DFT results

HSE06+SOC gives Sr5Ge3 (space group I4/mcm) a Seebeck tensor component Saa at 300 K without doping of 61 uV/K, a Seebeck tensor component Saa at 600 K without doping of 26 uV/K, a Seebeck tensor component Saa at 900 K without doping of -13 uV/K, a Seebeck tensor component Scc at 300 K without doping of -35 uV/K, a Seebeck tensor component Scc at 600 K without doping of -37 uV/K and a Seebeck tensor component Scc at 900 K without doping of -33 uV/K. DFT-r2SCAN gives Co2As (space group P-62m) an interband contribution to ε2 at 3 eV of 15 and an interband contribution to ε2 at 5 eV of 7.8. DFT-r2SCAN predicts that Ba2ZnF7 (space group C2/c) has a V/N of 15.7 Å3/atom. DFT-r2SCAN gives ZnSnTeO6 (space group P321) (evaluated at temperature T = 600 K) a heat-carrier mean free path (median) of 25 nm, a median group velocity of heat-carrying phonons of 3.1 km/s and a κ-weighted median phonon relaxation time of 6.5 ps. DFT-r2SCAN gives SrGeRuO5 (space group C2/c) a degree of spin polarisation of a current flowing in the best direction of 0.00 %, a maximum altermagnetic splitting ΔE_max of 0.00 eV, an average altermagnetic spin splitting of 0.000 eV and an altermagnetic (AM) stabilisation energy ΔE = min(E_non-AM) − min(EAM) of -2.6 meV per magnetic atom. r2SCAN+U gives a neutral W vacancy defect in VWO4 (space group Cmmm) (μ_W at the W-rich limit) an E_f of 3.27 eV. DFT-r2SCAN predicts that Ca2MgInN (space group P4/mmm) has a theoretical electronic band gap of 0.00 eV. DFT-r2SCAN predicts that BiP3O9 (space group C222_1) has an energy above the convex hull of 6 meV/atom, a cohesive energy of 5.08 eV atom⁻¹, a density of 4.26 g/cm^3 and a ΔEf with SOC of -2.112 eV atom⁻¹.